First-principles data

- ZrTa2Nb6 [C2/m]: r²SCAN interband ε2 (3 eV) 18, interband ε2 (5 eV) 20
- Zr4CAs2N [P-3m1]: r²SCAN interband ε2 (3 eV) 15, interband ε2 (5 eV) 8.5
- La6Ir2PtAu3 [C2/m]: r²SCAN interband ε2 (0.5 eV) 46, interband ε2 (0.75 eV) 19, interband ε2 (1 eV) 22, interband ε2 (1.25 eV) 28, interband ε2 (1.5 eV) 33, interband ε2 (2 eV) 13
- ScGeSi [Cmcm]: r²SCAN interband ε2 (0.5 eV) 59, interband ε2 (0.75 eV) 46, interband ε2 (1 eV) 34, interband ε2 (1.25 eV) 26, interband ε2 (1.5 eV) 26, interband ε2 (2 eV) 18
- Ag4Au5Sn [P4/mmm]: r²SCAN interband ε2 (3 eV) 6.7, interband ε2 (5 eV) 4.2
- SrIrCu [Imma]: r²SCAN interband ε2 (0.5 eV) 37, interband ε2 (0.75 eV) 29, interband ε2 (1 eV) 29, interband ε2 (1.25 eV) 23, interband ε2 (1.5 eV) 24, interband ε2 (2 eV) 20
- TiTa14Nb [Cmmm]: r²SCAN interband ε2 (0.5 eV) 59, interband ε2 (0.75 eV) 18, interband ε2 (1 eV) 12, interband ε2 (1.25 eV) 10, interband ε2 (1.5 eV) 8.4, interband ε2 (2 eV) 6.2
- KThPt2Sb2 [P-3m1]: r2SCAN+rVV10 interband ε2 (3 eV) 7.3, interband ε2 (5 eV) 8.1